Computed values

Crystal & Space group & System & Functional & Result \\
\hline
manganese cobalt boride (MnCoB) & #51 & double counting: fixed, bands: r2scan, kelvin: 600 & r2SCAN+DMFT at 600 K with a fixed double counting & magnetic-ion share of the DMFT DOS at the gap edge where that share is smaller (0 if gapless or if a wide band sets the gap) 0.00 % \\
ordered PbZr₀.₅Ti₀.₅O₃ & #160 & Mo_{Pb} center, site at 0 0 0, multiplicity 3, Wyckoff letter a & r2SCAN with HSE06 band edges & transition level (4+/3+) above E_v 1.72 eV; transition level (4+/3+) below E_c 2.16 eV; triple donor level (3+/2+) above E_v 1.95 eV; triple donor level (3+/2+) below E_c 1.93 eV; transition level (3−/4−) above E_v 3.45 eV; transition level (3−/4−) below E_c 0.43 eV \\
ordered LaAs₀.₈P₀.₂ & #71 & - & r2SCAN+rVV10 & shortest La–P bond length 3.04 Å; shortest La–As bond length 3.07 Å \\
lanthanum aluminum gallium oxide (LaAlGa₂O₆) & #148 & - & HSE12 & computed bandgap 5.9 eV \\